1. Zr2Co3CuAl2 in P3m1: r2SCAN intraband plasma frequency 2.22 eV, root-mean-square Fermi velocity 2.29 ×10⁵ m/s, resistivity–mean free path product (ρλ) 24.5 ×10⁻¹⁶ Ω m², ħω_p,min 1.65 eV, maximum plasma energy ħω_p 2.45 eV, electrical resistivity times electron mean free path (ρ·λ) for transport along the best axis 19.9 ×10⁻¹⁶ Ω m²
2. CaLaPd8B2 in P6/mmm: r2SCAN 5d-projected electron count per La site in the occupied bands 1.9, DOS-weighted average of E − EF over occupied La 5d states -2.49 eV, 4f-projected electron count per La site in the occupied bands 0.2, DOS-weighted average of E − EF over occupied La 4f states -1.94 eV, 4d-projected electron count per Pd site in the occupied bands 9.3, DOS-weighted average of E − EF over occupied Pd 4d states -3.22 eV
3. AgNCO in R3m, keeping the NaNCO lattice: GW (G0W0 from r2SCAN) calculated bandgap 3.89 eV
4. non-crystalline As31Ga8Se61: r2SCAN+D3 (remark: a learned potential made the glass) formation energy per atom -0.127 eV/atom